Calculated properties

With PET-OMAD-S (machine-learned potential), we obtain for AgAl in P-3m1 a conventional cell volume of 65.05 Å³ and a number of formula units Z of 2.
Calculations on MoN2Ru in R-3m with DFT (r2SCAN) yield a conventional cell volume (hexagonal axes) of 118.6 Å³ and a number of formula units Z of 3.
Calculations on AgHf3Pd12 in P4/mmm with DFT (r2SCAN) yield a conventional cell volume of 251.8 Å³, a number of formula units Z of 1 and a volume per atom of 15.74 Å³.
Calculations on Ba4O12PoRu3 in C2/m with DFT (r2SCAN) yield a conventional cell volume (40 atoms) of 587.2 Å³ and a volume per atom of 14.68 Å³.
Calculations on rubidium calcium fluoride in P4/mbm with PET-MAD-S 1.6 (machine-learned potential) yield a conventional cell volume (Z = 2) of 175.2 Å³.
With r²SCAN+rVV10, we obtain for Ce2Co3N2P2 in Cmcm a conventional cell volume (36 atoms) of 480.2 Å³.
With DFT (r2SCAN), we obtain for Al10Ba10InPb in Pmm2 a conventional cell volume (Z = 1) of 725.5 Å³.
Calculations on senarmontite (antimony trioxide) with DFT (r2SCAN) yield a conventional cell volume (Z = 16) of 1442 Å³.
With DFT (r2SCAN), we obtain for CsGdTe3Zn in Cmcm a conventional cell volume of 897.4 Å³, a number of atoms in the cell of 24 and a volume per atom of 37.39 Å³.
Calculations on EuNiPt in P6_3/mmc with DFT-PBE yield a conventional cell volume of 124.3 Å³ and a number of formula units Z of 2.
Calculations on monoclinic lutetium oxyfluoride with DFT (r2SCAN) yield a conventional cell volume of 159.6 Å³ and a number of atoms in the cell of 12.
With PET-OMAD-S (machine-learned potential), we obtain for Sn8Ge3C5 in Pm a conventional cell volume (16 atoms) of 297.4 Å³.
Calculations on N5Sc3Y2 in Immm with PET-MAD-S 1.6 (machine-learned potential) yield a conventional cell volume (20 atoms) of 254.6 Å³.
Calculations on alumina in Pnma with DFT (r2SCAN) yield a conventional cell volume (Z = 4) of 214.0 Å³ and a volume per atom of 10.70 Å³.
Calculations on L10 FeNi with MEAM (force field) yield a conventional cell volume (2 atoms) of 23.02 Å³ and a volume per atom of 11.51 Å³.
Calculations on ZrRuGa in Imma with DFT-PBEsol yield a conventional cell volume (Z = 4) of 193.7 Å³ and a volume per atom of 16.14 Å³.